DFT results

open-framework elemental silicon (Si24)
functional: Tersoff (force field)
unit cell volume: 527.6 Å³
number of atoms in the cell: 24
volume per atom: 21.98 Å³

CaMn2O4 (Cmcm)
functional: r2SCAN+U
unit cell volume (Z = 4): 299.0 Å³

KBOC (K3B6O10Cl) (R3m)
functional: optB86b-vdW
unit cell volume (hexagonal axes): 780.0 Å³
number of atoms in the cell: 60
volume per atom: 13.00 Å³

Al2B3P4Sb (R3m)
functional: PET-OMAD-S (machine-learned potential)
unit cell volume (hexagonal axes, 30 atoms): 485.9 Å³